First-principles data

Within r2SCAN, the (010) surface plane of matteuccite (NaHSO₄·H₂O) (HO termination above H) is found to have a displacement of surface oxygen atoms away from the middle of the slab of 0.01 angstrom and a displacement of surface hydrogen atoms away from the middle of the slab of 0.07 angstrom. SnO(001) in Cmce was studied in r²SCAN+rVV10, where its surface electron affinity at the semilocal level equals 3.54 eV and its surface ionisation energy I at the semilocal level equals 5.17 eV. Experiment gives SnO (P4/nmm) a surface electron affinity of 3.8 eV (printed film about 4 nm thick, UPS) and a surface ionisation energy of 4.65 eV (film, p-type, measured in air, photoelectron spectroscopy in air). Within r²SCAN+rVV10, V₃O₂Te₄ in C2/m is found to have a slope of ln(magnetic moment) vs. ln(volume) of 0.13. Within r²SCAN+rVV10, Ba₂NCl in R3m is found to have an in-plane (ab) electron effective mass of 0.65 mₑ and an electron mass parallel to the c-axis of 0.81 mₑ. Hf₂TiC₂(201̄) in C2/m was studied in r2SCAN, where its E_vac − EF equals 3.9 eV. HfCrSb4 in Cm was studied in r2SCAN, where its Hf 5d contribution to N(EF) in states per eV per Hf atom equals 0.63, its Cr 3d contribution to N(EF) in states per eV per Cr atom equals 0.58, its Sb 5s contribution to N(EF) in states per eV per Sb atom equals 0.027 and its Sb 5p contribution to N(EF) in states per eV per Sb atom equals 0.36. The 197Au Mössbauer spectrum of CsCl-type TmAu in Pm3̄m was studied in r2SCAN, where its gold quadrupole splitting Δ equals 0.00 mm/s. Within r²SCAN+rVV10, Li₃Ce₃PuSe₈ in R3̄m is found to have a hull distance of 43 meV/atom, a crystal binding energy relative to isolated atoms of 4.71 eV atom⁻¹, a density ρ of 5.59 g/cm³ and an energy of formation including the spin-orbit interaction of -1.834 eV atom⁻¹. Y₃Pd₅Ag in P6₃/mcm was studied in r2SCAN, where its electronic density of states at the Fermi level N(EF) equals 0.43 per eV per atom. Within r2SCAN, Heusler MgNi₂In in Fm3̄m is found to have an average atomic basin volume of magnesium from Bader analysis of 5.3 Å3, an average atomic basin volume of nickel from Bader analysis of 16.8 Å3 and an average atomic basin volume of indium from Bader analysis of 18.4 Å3. Ba₂Sr₈Pd in P1̄ was studied in r2SCAN, where its average atomic basin volume of barium from Bader analysis equals 58.2 Å3, its average atomic basin volume of strontium from Bader analysis equals 51.8 Å3 and its average atomic basin volume of palladium from Bader analysis equals 64.8 Å3. Within r2SCAN, W₃MnB₄(010) in Pmm2 (W₂B₂ termination above WMnB₂) is found to have an E_vac − EF of 4.8 eV. The V(Ta) defect in orthorhombic ZnTa₂O₆ (growth environment most conducive to this defect, lattice site 4c (0, 0.78, 0.25)) was studied in r²SCAN with HSE06 band edges, where its E_form at the VBM (q = +3) equals 4.27 eV, its E_form at the VBM (q = +2) equals 5.30 eV, its E_form at the VBM (q = 0) equals 7.57 eV, its E_form at the VBM (q = -1) equals 9.19 eV, its E_form at the VBM (q = -2) equals 11.03 eV and its E_form at the VBM (q = -3) equals 12.78 eV. B₂Al₄As₅P in P3m1 was studied in LC-ωPBE, where its calculated minimum vertical band gap equals 6.076 eV. LaScF6 in Fm-3m was studied in r²SCAN shifted to the HSE06 gap, where its RI (long-wavelength limit) equals 1.39, its high-frequency dielectric constant equals 1.93, its real refractive index (589 nm) equals 1.40, its Abbe number equals 80, its photon energy hν at the 1 per micron onset of direct absorption equals 9.34 eV and its calculated onset–gap separation (E_onset − E_gap) equals 0.04 eV. PdRe₂O₈ in P3̄ was studied in r²SCAN+rVV10, where its second-order elastic constant C15 equals -1.3 GPa. Within r²SCAN+U shifted to the HSE06 gap, LaCoF₅ in C2/c is found to have a RI (long-wavelength limit) of 1.49, a high-frequency dielectric constant of 2.22, a real refractive index (589 nm) of 1.50, a Δn (long-wavelength limit) of 0.024, a Δn at 589 nm of 0.026 and an Abbe number of 72. YMgAu₄Al₂ in R3̄m was studied in r2SCAN, where its bare plasma frequency ωpl equals 5.91 eV, its Fermi-surface rms average of vF equals 8.24 ×10⁵ m/s, its electrical resistivity times electron MFP equals 12.2 ×10⁻¹⁶ Ω m², its smallest principal plasma frequency equals 4.97 eV, its maximum plasma frequency equals 6.32 eV and its product of bulk resistivity and mean free path (ρ0λ) along the optimal axis equals 11.0 ×10⁻¹⁶ Ω m². Within r2SCAN, Zn₂Ta₂O₇ in C2/m is found to have a hull distance of 101 meV/atom, a crystal binding energy relative to isolated atoms of 6.00 eV atom⁻¹, a density ρ of 6.79 g/cm³ and an energy of formation including the spin-orbit interaction of -2.480 eV atom⁻¹. MgH4C4O6 in I222 was studied in HSE06, where its calculated energy gap equals 6.2 eV. KRbMg3GeP4 in P2 (+1.2% uniaxial strain along [001]) was studied in PBEsol, where its lowest zone-center optical phonon frequency (negative if imaginary) equals 51.80 cm^-1. PbInVCl6 in P312 was studied in r²SCAN+U+rVV10, where its absolute value of the nuclear quadrupole coupling constant of chlorine equals 15.9 MHz and its position of the highest-frequency peak in the chlorine NQR spectrum equals 8.90 MHz. Electrons in Y4N2Se2S in C2/m was studied in HSE06 + spin-orbit coupling, where its peak thermoelectric power factor per relaxation time at 300 K equals 11 ×10¹⁰ W/(m K² s), its peak thermoelectric power factor per relaxation time at 600 K equals 20 ×10¹⁰ W/(m K² s) and its peak thermoelectric power factor per relaxation time at 900 K equals 28 ×10¹⁰ W/(m K² s). WRu₂Cu in Cmcm was studied in HSE06, where its calculated energy gap equals 0.0 eV.